Computed values

MgCN2 (R-3m) / DFT-PBEsol / conventional cell volume (hexagonal axes, Z = 3) 130.3 Å³ / volume per atom 10.86 Å³
BaGeP2S8 (C2/m) / MACE-MPA-0 (machine-learned potential) / unit cell volume (Z = 2) 588.3 Å³
CdPb5SeTe5 (P3m1) / DFT (r2SCAN) / volume of the unit cell 392.9 Å³ / number of atoms in the cell 12
Sn6CuAu3Ni2 (P-31c) / MACE-MPA-0 (machine-learned potential) / conventional cell volume (Z = 2) 497.4 Å³
SnNi2Ti2 (P4_2/mnm) / DFT (r2SCAN) / volume of the conventional unit cell 293.6 Å³ / number of atoms in the cell 20
Al2PdPt2Zr3Mg (Amm2) / BEEF-vdW / volume of the unit cell 332.6 Å³ / number of atoms in the cell 18
Sn2Os3Nb2 (R3m) / DFT-PBEsol / cell volume (hexagonal axes) 368.9 Å³ / number of formula units Z 3
Pt4Si (Pbcm) / DFT (r2SCAN) / volume of the conventional unit cell (Z = 4) 301.2 Å³
PbFCl-type BaFBr / WC / unit cell volume (6 atoms) 148.0 Å³
NiCo3Y6 (Pmn2_1) / DFT (r2SCAN) / unit cell volume 462.8 Å³ / number of formula units Z 2 / volume per atom 23.14 Å³
NiCo4 (C2/m) / MEAM (force field) / volume of the unit cell (10 atoms) 110.3 Å³
ZnNi9La4CsGe10 (I-4m2) / DFT (r2SCAN) / unit cell volume (50 atoms) 942.5 Å³